DFT results

We ran r²SCAN on hexagonal In3AuRh2Mg3 [P-62m] and found that its color coordinate L* is 76, its a* is 8, its b* value is 2 and its C* value in CIELAB color space is 8. We ran r2SCAN+rVV10 on Fddd RuGa2(111) on P63/m Si3N4(10-10) and found that its ideal work of separation (W_sep) is 2.31 J/m², its shortest nearest-neighbor distance across the interface is 1.92 Å and its interface dipole Δ is -0.89 eV. When the (10-10) surface of Pt7Au2 [P-31m] (8.4 Å film) is calculated with TM (remark: doubtful: it includes the strain energy of another functional's geometry), the surface energy is 2.22 J/m². When K2TlTaSe4 [I-42m] (-1.2% biaxial strain in the (001) plane) is calculated with HSE06+BSE, the binding energy of the lowest Q = 0 exciton is 0.478 eV and the spectral position of the lowest-energy bright exciton is 2.502 eV. When orthorhombic Sr2RbSbO5 [Immm] is calculated with r²SCAN, the splitting of the top two valence bands is 0.11 eV. We ran r²SCAN on orthorhombic In5Gd3 [Cmcm] and found that its mean atomic volume is 26.3 Å^3/atom. We ran r2SCAN+SOC on triclinic Mo3FeS4 [P-1] and found that its magnetocrystalline anisotropy constant is 0.025 MJ/m³ and its anisotropy energy E_ani is 0.021 meV per magnetic atom. We ran HSE06 on Se(Te) (next to 2 Mg and 2 Zn) in orthorhombic ZnCdMgTe3 [Imm2] (1 in every 15 substituted) and found that its calculated largest spacing between adjacent energy levels near the Fermi level is 2.106 eV and its calculated HOMO-LUMO energy gap ΔEHL is 2.106 eV. We ran r²SCAN on tetragonal SnCu4Ca2Ge3 [P-4m2] and found that its color coordinate L* is 75, its a* is 11, its b* value is 14 and its C* value in CIELAB color space is 18. When orthorhombic Ba2Sb2O7 [Imma] is calculated with TM, the mean atomic volume is 14.8 Å^3/atom. When CeInSn2Br8 [P2/m] is calculated with r2SCAN+U, the cerium site moment is 1.01 μB. When electron carriers in tetragonal Sn2ZnBeAs4 [I-42m] is calculated with r2SCAN+SOC (remark: The undoped crystal's own electrons and holes change the coefficient by 10 μV/K or more up to 10¹⁸ per cm³ at 600 K and up to 10¹⁹ at 900 K, and the second set's often at heavier doping and lower temperature too. Those values hang on the gap, and on giving electrons and holes the same relaxation time. r2SCAN usually makes a gap too narrow. HSE06 gives these bands a gap of 0.73 eV), the maximum PF/τ at room temperature is 3.9 ×10¹⁰ W/(m K² s), the maximum PF/τ at 600 K is 15 ×10¹⁰ W/(m K² s) and the maximum PF/τ at 900 K is 30 ×10¹⁰ W/(m K² s).